DFT results

Within r²SCAN, MnAg₂Au (I4̄m2) is found to have an E_form of -0.10 eV atom⁻¹.
A (110) slab of CoMn₄O₈ (C2/m) (O termination above O and CoMn₂) was studied in r²SCAN, where its workfunction equals 6.52 eV.
Within r²SCAN, τ-Zr₂Ni₂₁B₆ is found to have a V_zz(Zr) of 0.00 ×10²¹ V/m², a V_zz(B) of 0.25 ×10²¹ V/m², a η of the EFG at B of 0.00, a magnitude of e²qQ/h at the B site of 0.242 MHz and a highest B NQR frequency of 0.121 MHz.
Mn3Ni5 (Cmmm) was studied in r²SCAN, where its Drude plasma energy ħΩ_p equals 3.62 eV, its r.m.s. Fermi speed equals 3.03 ×10⁵ m/s, its product of resistivity and mean free path equals 13.6 ×10⁻¹⁶ Ω m², its minimum plasma energy ħω_p equals 3.29 eV, its plasma frequency along the direction where it is highest equals 3.79 eV and its resistivity–mean free path product along the best axis equals 11.1 ×10⁻¹⁶ Ω m².
Within r²SCAN, a (111) slab of Cu3Au-type TaIr₃ (TaIr₃ termination above TaIr₃) is found to have a surface energy of 2.92 J/m².
Within r²SCAN, TiNi₉Sb₂ (P4/mmm) is found to have a magnitude of e²qQ/h at the Sb site of 33.3 MHz and a highest Sb NQR frequency of 10.0 MHz.
Within r2SCAN+U, Na₃Fe₅O₉ (C2/c) is found to have a net magnetization of 0.00 μB/atom.
BaSn (Cmcm) was studied in r²SCAN (remark: without LO-TO splitting), where its top zone-centre optical mode equals 139 cm⁻¹.
Within HSE06, C₁₄H₁₄CuN₂O₆ (P1̄) is found to have a theoretical E_g^dir of 3.86 eV.
Within r2SCAN + SOC, 1T-ZrSe₂ (remark: The undoped crystal's own electrons and holes change the coefficient by 10 μV/K or more up to 10¹⁹ per cm³ at 600 K and up to 10¹⁹ at 900 K, and the second set's often at heavier doping and lower temperature too. Those values hang on the gap, and on giving electrons and holes the same relaxation time. r2SCAN usually makes a gap too narrow. HSE06 gives these bands a gap of 0.80 eV) is found to have a σ_a/τ (undoped, 300 K) of 0.00026 ×10¹⁸ per Ω m s, a σ_a/τ (undoped, 600 K) of 0.095 ×10¹⁸ per Ω m s, a σ_a/τ (undoped, 900 K) of 0.93 ×10¹⁸ per Ω m s, a σ_cc/τ at zero doping and T = 300 K of 0.00028 ×10¹⁸ per Ω m s, a σ_cc/τ at zero doping and T = 600 K of 0.082 ×10¹⁸ per Ω m s and a σ_cc/τ at zero doping and T = 900 K of 0.67 ×10¹⁸ per Ω m s.
PtIn10S10 (Pbam) was studied in r2SCAN+rVV10, where its E_form equals -0.69 eV atom⁻¹.
Bi₂Ir₂O₇ pyrochlore was studied in r²SCAN, where its 6s-projected local density of states at the Fermi level per eV per bismuth atom equals 0.11, its 6p-projected local density of states at the Fermi level per eV per bismuth atom equals 0.049, its 5d-projected local density of states at the Fermi level per eV per iridium atom equals 1.01 and its 2p-projected local density of states at the Fermi level per eV per oxygen atom equals 0.23.
AgIn (Pmmn) was studied in r²SCAN, where its (ρλ)_max (worst transport axis) equals 14.7 ×10⁻¹⁶ Ω m².
Ta₄C₅ (I4/m) was studied in SevenNet-l3i5 (machine-learned potential), where its elastic stiffness constant C44 equals 129.9 GPa, its VRH Poisson's ratio equals 0.258, its longitudinal sound velocity v_l (polycrystalline) equals 6.306 km s⁻¹, its S-wave velocity of the polycrystalline material equals 3.604 km s⁻¹ and its Debye temperature from elastic wave velocities equals 517.6 K.
SrCrP₂O₇ (P2₁/c) (at 600 K) was studied in r2SCAN+U, where its frequency ω at which the normalized cumulative κ_L reaches 50% equals 56 cm⁻¹ and its frequency ω at which the normalized cumulative κ_L reaches 90% equals 223 cm⁻¹.
KTlSe₂ (I4/mcm) was studied in PET-OMAD-S (machine-learned potential), where its E_form equals -0.63 eV atom⁻¹.
ZnHfO₃ (R3̄c) was studied in r²SCAN, where its hull distance equals 79 meV/atom, its cohesive energy of the solid equals 6.13 eV atom⁻¹, its ρ_calc equals 8.21 g/cm3 and its formation energy with SOC equals -2.855 eV atom⁻¹.
Li4BiRhO6 (C2) was studied in r²SCAN, where its vibrational Helmholtz energy A_vib at 50 K equals 63 meV/atom, its vibrational Helmholtz energy A_vib at 100 K equals 62 meV/atom, its vibrational Helmholtz energy A_vib at 200 K equals 54 meV/atom, its vibrational Helmholtz energy A_vib at 298 K equals 38 meV/atom, its vibrational Helmholtz energy A_vib at 600 K equals -46 meV/atom and its vibrational Helmholtz energy A_vib at 1000 K equals -215 meV/atom.
Within PBEsol, Ga5AlAs2Sb4 (P3m1) (on the lattice of Ga5AlP2Sb4) is found to have a lowest zone-centre optic mode frequency (negative when imaginary) of 29.67 cm⁻¹.
A Zn self-interstitial in Zn₃BeTe₄ (I4̄2m) was studied in r2SCAN+rVV10 with HSE06 band edges (remark: further charges may be stable), where its (2+/+) defect level above the top of the valence band equals 1.11 eV, its (2+/+) defect level below the bottom of the conduction band equals 1.67 eV, its (+/0) defect level above the top of the valence band equals 1.42 eV, its (+/0) defect level below the bottom of the conduction band equals 1.36 eV, its (0/2-) defect level above the top of the valence band equals 2.33 eV and its (0/2-) defect level below the bottom of the conduction band equals 0.45 eV.
Within r²SCAN, Y₂ScAlO₆ (P2₁/c) is found to have a V_zz(Y) of -7.90 ×10²¹ V/m², a η of the EFG at Y of 0.37, a V_zz(Sc) of -0.80 ×10²¹ V/m², a η of the EFG at Sc of 0.81, a magnitude of e²qQ/h at the Sc site of 4.23 MHz and a highest Sc NQR frequency of 0.843 MHz.
Al on Zr's site next to Ti on Hf's site in HfZrO4 (Pc) (an ordered alloy) was studied in r²SCAN (remark: the host may rearrange around Al_Zr–Ti_Hf(+1)), where its (+/0) defect level above the top of the valence band equals -0.03 eV.
CsK₂AgO₂ (I4/mmm) was studied in PBEsol+D3, where its theoretical band-gap energy equals 1.61 eV.
Within HSE06+D3, nitronium nitrate (N₂O₅) (P6₃/mmc) (at 0.5 GPa) is found to have an a of 5.428 angstrom, a cell length c of 6.430 angstrom, a ρ_calc of 2.187 g/cm3, an average nearest-neighbor distance of 1.195 angstrom, a shortest N–neighbor distance in the first coordination shell of 1.122 angstrom and a distance from N to its farthest first-shell neighbor of 1.250 angstrom. As measured, N2O5 (P63/mmc) at ambient pressure has a = 5.45, c = 6.66 Å (293 K). As measured, N2O5 (hexagonal, P63/mmc) at ambient pressure has a density of 2.05 g/cm³ (288 K).